First-principles data

| crystal | space group | system | functional | remark | result |
|---|---|---|---|---|---|
| tetragonal Au₂Si₂Y | P4/nmm | - | DFT-r2SCAN | - | interband contribution to ε_2 at 0.5 eV 35; interband contribution to ε_2 at 0.75 eV 22; interband contribution to ε_2 at 1 eV 22; interband contribution to ε_2 at 1.25 eV 23; interband contribution to ε_2 at 1.5 eV 21; interband contribution to ε_2 at 2 eV 27 |
| tetragonal Au₂V₃ | I4/mmm | - | rev-vdW-DF2 | doubtful: it includes the strain energy of another functional's geometry | E_f -0.11 eV atom⁻¹ |
| amorphous Si80Na15Zn5 oxide | - | - | r2SCAN+rVV10 | a learned potential made the glass; this method failed its lab check; its conductivities tend to be low | κ_AF(300 K) 0.874 W m-1 K-1; α(300 K) 0.485 mm²/s |
| orthorhombic ordered Mg₀.₅Zn₀.₅O | Pna2₁ | Zn(2p3/2) photoemission peak | DFT-HSE06 | - | E_B measured from E_VBM 1016.11 eV |
| monoclinic Ca₂InPd₂ | C2/c | - | DFT-r2SCAN | - | DOS at the Fermi level 0.28 per eV per atom |
| La5RhAu2 | Pbam | - | DFT-r2SCAN | - | mean La Bader volume 26.8 Å3; mean Rh Bader volume 30.8 Å3; mean Au Bader volume 37.1 Å3 |
| tetragonal Ba₅Mn₄O₂₁Y₈ | I4/m | - | r2SCAN+U | - | VB1–VB2 splitting in the spin channel of the VBM 0.00 eV |
| CrB-type VB | Cmcm | - | isotropic Eliashberg theory in r2SCAN | - | isotropic Migdal–Eliashberg critical temperature 0.0 K |
| triclinic AgBr₆Ni | P1̄ | - | DFT-HSE06 | - | calculated bandgap energy 0.45 eV |
| trigonal As₂FeK₃O₆ | P3̄m1 | - | r2SCAN + spin-orbit coupling | - | magnetocrystalline anisotropy K 0.064 MJ/m³; magnetocrystalline energy 0.075 meV per magnetic atom |
| tetragonal CeNaO₄Ti | P4/nmm | - | r2SCAN+U | - | E_f -3.25 eV atom⁻¹ |
| tetragonal In₂PdSc | I4/mmm | - | DFT-r2SCAN | - | DOS at the Fermi level 0.63 per eV per atom |
| rhombohedral AuBPt₃ | R3̄m | - | DFT-r2SCAN | - | mean Pt Bader volume 16.4 Å3; mean Au Bader volume 17.8 Å3; mean B Bader volume 5.7 Å3 |
| orthorhombic Al₃La₂Pd₄ | Cmce | - | DFT-r2SCAN | - | La-site V_zz 5.48 ×10²¹ V/m²; η_Q(La) 0.41; absolute value of the nuclear quadrupole coupling constant of lanthanum 27.3 MHz; highest nuclear quadrupole resonance frequency of lanthanum 5.74 MHz |
| Dy2CoGa8 | P4/mmm | (001) surface, ending in 2 Ga over DyGa | DFT-r2SCAN | - | work function Φ 4.34 eV |
| orthorhombic GdO₇SbScY | Imma | - | DFT-r2SCAN | - | mean Gd Bader volume 14.5 Å3; mean Y Bader volume 12.4 Å3; mean Sc Bader volume 8.4 Å3; mean Sb Bader volume 8.9 Å3; mean O Bader volume 13.7 Å3 |